Computed values

| formula | space group | method | remark | largest instantaneous local magnetic moment along one axis from DMFT [μB] | max. long-lived local moment mz (DMFT, PM phase) [μB] | DMFT band gap in the paramagnetic phase [eV] |
|---|---|---|---|---|---|---|
| HoCrTeO6 | P-31c | PBEsol+DMFT at 600 K, paramagnetic | 4f moments left out; 4f levels left out | 3.07 | 2.90 | 2.6 |